Simulation summary

r2SCAN with HSE06 band edges predicts that cadmium replacing silver in rubidium silver sulfide (RbAg3S2) (No. 12) (site 4i at 0.4 0 0.35) has a transition level above valence band (+1/0) of 1.12 eV and a transition level below conduction band (+1/0) of 0.02 eV. r2SCAN+rVV10 with HSE06 band edges predicts that an oxygen vacancy in VOF3 (No. 14) (remark: further charges may be stable) has a transition level above valence band (+2/+1) of 1.26 eV, a transition level below conduction band (+2/+1) of 4.13 eV, a transition level above valence band (+1/0) of 3.51 eV and a transition level below conduction band (+1/0) of 1.89 eV. HSE06 hybrid DFT predicts that lanthanum replacing mercury in mercury beryllium sulfide (HgBeS2) (No. 33) has a transition level above valence band (+1/-1) of 2.42 eV and a transition level below conduction band (+1/-1) of 0.16 eV. HSE06 hybrid DFT gives a dysprosium interstitial in dysprosium zinc sulfide (Dy2ZnS4) (No. 62) (remark: 4f levels left out) a transition level above valence band (+3/+2) of 2.14 eV, a transition level below conduction band (+3/+2) of 1.18 eV, a transition level above valence band (+2/+1) of 2.60 eV and a transition level below conduction band (+2/+1) of 0.72 eV. DD-RSH-CAM gives Sn on Ca's site in CaSnO3 (Pnma) (remark: further charges may be stable) a transition level above valence band (+2/0) of 4.10 eV and a transition level below conduction band (+2/0) of 1.39 eV. r2SCAN with HSE06 band edges predicts that a lithium interstitial in lithium hafnium oxide (Li2HfO3) (No. 15) (remark: further charges may be stable) has a transition level above valence band (+1/0) of 5.48 eV and a transition level below conduction band (+1/0) of 0.54 eV. PBE0 gives a pair made of aluminum replacing hafnium and strontium replacing hafnium in monoclinic HfO2 (No. 14) (remark: the host may rearrange around Al_Hf–Sr_Hf(-1)) a transition level above valence band (-1/-3) of 2.39 eV. r2SCAN+rVV10 with HSE06 band edges gives a tellurium vacancy in zinc-blende ZnTe a transition level above valence band (+2/0) of 0.82 eV and a transition level below conduction band (+2/0) of 1.50 eV. HSE06 hybrid DFT predicts that a sulfur antisite on the zinc site in 15R-ZnS (site 3a at 0 0 0) (remark: further charges may be stable) has a transition level above valence band (+2/+1) of 0.01 eV, a transition level below conduction band (+2/+1) of 3.41 eV, a transition level above valence band (+1/0) of 0.64 eV, a transition level below conduction band (+1/0) of 2.78 eV, a transition level above valence band (0/-2) of 2.07 eV and a transition level below conduction band (0/-2) of 1.35 eV. HSE06 hybrid DFT predicts that F on O's site in amorphous Al3O3N (mean over sites) (remark: this method failed its lab check in oxides; a learned potential made the glass; the carrier often lies away from the defect) has a transition level above valence band (+1/-1) of 3.88 eV and a transition level below conduction band (+1/-1) of 0.69 eV. r2SCAN+rVV10 with HSE06 band edges gives fluorine replacing selenium in magnesium mercury cadmium selenide (MgHgCd2Se4) (No. 121) a transition level above valence band (+1/-1) of 1.37 eV and a transition level below conduction band (+1/-1) of 0.24 eV. HSE06 hybrid DFT predicts that phosphorus replacing sulfur in strontium gold sulfide (SrAu2S2) (No. 141) has a transition level above valence band (+1/0) of 0.38 eV, a transition level below conduction band (+1/0) of 2.04 eV, a transition level above valence band (0/-1) of 0.90 eV and a transition level below conduction band (0/-1) of 1.53 eV. r2SCAN+rVV10 with HSE06 band edges gives iodine replacing selenium in Hg2P2Se6 (No. 15) (site 8f at 0.21 0.11 0.16) (remark: further charges may be stable) a transition level above valence band (+1/-1) of 1.32 eV and a transition level below conduction band (+1/-1) of 0.57 eV. r2SCAN with HSE06 band edges gives magnesium replacing aluminum in indium aluminum oxide (In3AlO6) (No. 148) (site 3b at 0 0 0.5) (remark: further charges may be stable) a transition level above valence band (0/-1) of 0.86 eV and a transition level below conduction band (0/-1) of 2.48 eV. r2SCAN+rVV10 with HSE06 band edges predicts that a boron vacancy in C2H9BKN (No. 14) has a transition level above valence band (+1/0) of 2.87 eV, a transition level below conduction band (+1/0) of 2.15 eV, a transition level above valence band (0/-1) of 3.84 eV and a transition level below conduction band (0/-1) of 1.18 eV. HSE06 hybrid DFT predicts that selenium replacing nitrogen in amorphous Si3N4 (mean over sites) (remark: this method failed its lab check in oxides; a learned potential made the glass) has a transition level above valence band (+2/+1) of 0.15 eV, a transition level below conduction band (+2/+1) of 4.06 eV, a transition level above valence band (+1/0) of 2.47 eV, a transition level below conduction band (+1/0) of 1.74 eV, a transition level above valence band (0/-1) of 2.33 eV and a transition level below conduction band (0/-1) of 1.88 eV. r2SCAN with HSE06 band edges predicts that O vacancy in La3ONS2 (C2/m) (remark: further charges may be stable) has a transition level above valence band (+2/+1) of 2.01 eV and a transition level below conduction band (+2/+1) of 0.92 eV. HSE06 hybrid DFT predicts that interstitial N in Hf3N4 (C2/m) (remark: further charges may be stable) has a transition level above valence band (+3/+2) of 0.53 eV, a transition level below conduction band (+3/+2) of 1.36 eV, a transition level above valence band (+2/+1) of 0.89 eV, a transition level below conduction band (+2/+1) of 0.99 eV, a transition level above valence band (+1/0) of 0.96 eV and a transition level below conduction band (+1/0) of 0.93 eV. HSE06 hybrid DFT predicts that iodine replacing selenium in indium selenide (In6Se7) (No. 11) (site 2e at 0.16 0.25 0.49) (remark: further charges may be stable) has a transition level above valence band (+1/0) of 0.31 eV and a transition level below conduction band (+1/0) of 0.00 eV. r2SCAN with HSE06 band edges gives Bi on Ti's site in Bi4Ti3O12 (Pc) (site 2a at 0.83 0.25 0.49) a transition level above valence band (+1/-1) of 1.76 eV and a transition level below conduction band (+1/-1) of 2.08 eV. HSE06 hybrid DFT predicts that an aluminum antisite on the nitrogen site in scandium aluminum nitride (ScAlN2) (No. 26) (site 2a at 0 0.18 0.56) (remark: further charges may be stable) has a transition level above valence band (+4/+3) of 1.68 eV, a transition level below conduction band (+4/+3) of 2.54 eV, a transition level above valence band (+3/+2) of 2.36 eV, a transition level below conduction band (+3/+2) of 1.87 eV, a transition level above valence band (+2/0) of 2.96 eV and a transition level below conduction band (+2/0) of 1.26 eV. HSE06 hybrid DFT gives a titanium antisite on the aluminum site in magnesium aluminum titanium oxide (MgAl2TiO6) (No. 146) (site 3a at 0 0 0.21) a transition level above valence band (+1/0) of 4.15 eV, a transition level below conduction band (+1/0) of 1.09 eV, a transition level above valence band (0/-1) of 4.32 eV and a transition level below conduction band (0/-1) of 0.92 eV. HSE06 hybrid DFT predicts that nitrogen replacing sulfur in wurtz-stannite Ag2CdSiS4 (site 2a at 0 0.39 0.87) has a transition level above valence band (0/-1) of 0.54 eV and a transition level below conduction band (0/-1) of 1.66 eV. r2SCAN+rVV10 with HSE06 band edges gives an interstitial hydrogen atom in lanthanum magnesium zinc telluride (La2MgZnTe5) (No. 36) a transition level above valence band (+1/-1) of 0.66 eV and a transition level below conduction band (+1/-1) of 0.71 eV.